Computed values

Task: estimate the r²SCAN result for V2RhIr3 in Cmmm.
Answer: electric field gradient V_zz at V -0.69 ×10²¹ V/m², (V_xx − V_yy)/V_zz at the V site 0.23, absolute value of the nuclear quadrupole coupling constant of vanadium 0.867 MHz, frequency of the uppermost V NQR line 0.185 MHz and electric field gradient V_zz at Rh -0.83 ×10²¹ V/m²

Task: estimate the r2SCAN+rVV10 result for TcK6P4 in P6_3mc.
Answer: DOS(E_F) 0.46 per eV per atom

Q: What does r²SCAN give for AlPdSc in Pnma?
A: The stiffness coefficient c11 is 144 GPa, the stiffness coefficient c12 is 82.5 GPa, the stiffness coefficient c13 is 92.9 GPa, the stiffness coefficient c22 is 190 GPa, the stiffness coefficient c23 is 98.8 GPa and the stiffness coefficient c33 is 176 GPa.

Task: estimate the r2SCAN+rVV10 result for MgCaBaAs2 in Cmc2_1.
Answer: theoretical direct band gap 1.20 eV

Task: estimate the r²SCAN result for MoPdBaO6 in P312.
Answer: energy above the hull (EAH) 123 meV atom⁻¹, atomization energy per atom 5.07 eV atom⁻¹ and density 5.32 g/cm^3

Task: estimate the r2SCAN+rVV10 result for titanium tetrafluoride in P2_1/c.
Answer: vib. free energy (50 K) 60 meV atom⁻¹, vib. free energy (100 K) 58 meV atom⁻¹, vib. free energy (200 K) 46 meV atom⁻¹, vib. free energy (298 K) 26 meV atom⁻¹, vib. free energy (600 K) -71 meV atom⁻¹ and vib. free energy (1000 K) -257 meV atom⁻¹

Task: estimate the optB88-vdW result for Li2ZnSiTe4 in I-42m.
Answer: mean atomic volume 29 A^3/atom

Task: estimate the r2SCAN+rVV10 result for TiNaRbS3 in Cmcm.
Answer: hole mass parallel to the c-axis 0.56 m₀, hole mass along the b-axis 1.7 m₀ and hole effective mass along the a axis 11 m₀

Q: What does r2SCAN+U give for Fe2Cs3F9 in P6_3/mmc (remark: the magnetic order is undecided)?
A: The largest site-resolved magnetic moment is 3.99 μB, the magnetic polarization J is 0.00 T and the E(lowest non-FM order) − E(FM) is 0.0 meV per magnetic atom.

Q: What does r2SCAN+rVV10 give for F-43m InSb(100) on P3121 Te(10-10)?
A: The work of interfacial separation is 0.46 J/m^2, the closest atomic contact across the interface is 2.87 Å and the interface dipole potential is -0.08 eV.

Task: estimate the r2SCAN+rVV10 result for GdK3Cl6 in P2_1/c.
Answer: energy above the hull (EAH) 28 meV atom⁻¹, atomization energy per atom 3.97 eV atom⁻¹ and density 2.67 g/cm^3

Task: estimate the r²SCAN result for SrPd2ZnGa in I-4m2.
Answer: product of resistivity and electron mean free path along the least favourable axis 22.9 ×10⁻¹⁶ Ω m²

Task: estimate the r²SCAN result for InRhDy in P-62m.
Answer: ħω_p 3.42 eV, root-mean-square Fermi velocity 4.05 ×10⁵ m/s, ρ_0 × λ 18.3 ×10⁻¹⁶ Ω m², lowest plasma frequency ω_p 2.91 eV, ω_p,max 4.25 eV and ρλ product along the best axis 12.0 ×10⁻¹⁶ Ω m²

Task: estimate the r²SCAN result for PrAuGe in P63mc.
Answer: ratio of absorption cross-section to particle volume for a small sphere suspended in water at wavelengths of 400 to 700 nm 18 μm²/μm³ and ratio of absorption cross-section to particle volume for a small sphere suspended in water at wavelengths of 700 to 1350 nm 3.1 μm²/μm³

Q: What does r²SCAN give for NiCo3 in P-6m2?
A: The shortest Co–Co distance is 2.46 Å and the shortest Ni–Ni distance is 2.47 Å.

Q: What does SCAN+rVV10 give for In3RhIr2Mg3 (10-10) in P-62m (13.2 Å film) (remark: doubtful: it includes the strain energy of another functional's geometry)?
A: The specific surface energy is 1.6 J/m^2.